Q: What does DFT (r2SCAN) give for the Cu 2p core level of copper metasilicate in No. 51 (reference: copper, in space group 225) (remark: Divalent Cu's line probably comes out about 2 eV too low, so even the shift's sign may be wrong)?
A: The core-level shift in the initial-state approximation is -0.70 eV.